CdBeSi₂P₄ (space group No. 82)
functional: the study of doping limits (r2SCAN, against HSE06's band edges)
n-type doping limit below the conduction-band bottom: 0.127 eV
p-type doping limit above the valence-band top: 0.35 eV

cesium vanadium trichloride (CsVCl₃) (space group No. 194)
functional: r2SCAN+U+rVV10
electrons per atom (filled shells, Cs 5p): 6.0
band centre from the valence band top (filled shells, Cs 5p): -7.95 eV
electrons per atom (filled shells, V 3d): 3.7
band centre from the valence band top (filled shells, V 3d): -0.99 eV
electrons per atom (filled shells, Cl 3p): 5.6
band centre from the valence band top (filled shells, Cl 3p): -3.55 eV

Ru4TeSe7 (space group Pm)
functional: r2SCAN+rVV10
shear modulus: 88 GPa
Young's modulus: 219 GPa

B2 PdY
functional: RPA@r2SCAN
formation energy: -0.90 eV per atom
lab value: PdY (phase not stated): formation enthalpy = -190 kJ/mol (298 K, high temperature calorimetry)

Cr₂PbTl₂O₈ (space group No. 166)
functional: r2SCAN shifted to the HSE06 gap
onset of direct absorption at 1 per μm: 3.32 eV
calculated onset above band gap: 0.23 eV
onset of direct absorption at 10 per μm: 3.36 eV
direct absorption at 589 nm: 0.00 per μm
efficiency of an ideal solar cell 0.5 μm thick by direct absorption: 2.0 %

Cu₃Na₄CsF₁₂ (space group No. 204)
functional: DFT (r2SCAN)
shear modulus: 19.1 GPa
Young's modulus: 50.2 GPa
Poisson ratio: 0.32
density: 3.95 g/cm³
hydrostatic bulk modulus: 45.4 GPa
universal anisotropy index: 0.27

FeCdBiSrO₆ (space group No. 146)
functional: r2SCAN+U
shear modulus: 62 GPa
Young's modulus: 162 GPa

ZnBaCl₄ (space group No. 60), (010) face, terminated by 2 Cl over Ba
functional: r2SCAN+rVV10
surface energy: 0.32 J/m²

Al₃ZnNi₄ (space group No. 123)
functional: DFT (r2SCAN)
mean Bader basin volume (Ni): 16.3 Å³
mean Bader basin volume (Zn): 11.4 Å³
mean Bader basin volume (Al): 5.7 Å³

Y₂CTe (space group No. 166)
functional: DFT (r2SCAN)
volume: 22.4 Å³ per atom

SrPdPt3B (space group P6/mmm)
functional: DFT (r2SCAN)
mean Bader basin volume (Sr): 16.9 Å³
mean Bader basin volume (Pd): 18.3 Å³
mean Bader basin volume (Pt): 19.6 Å³
mean Bader basin volume (B): 6.3 Å³

calcium titanate (100) [Pnma] on calcium pyroniobate (110) [Fd-3m]
functional: r2SCAN+rVV10
work of separation: 0.815 J/m²
shortest distance across: 2.17 Å
interface dipole: 0.405 eV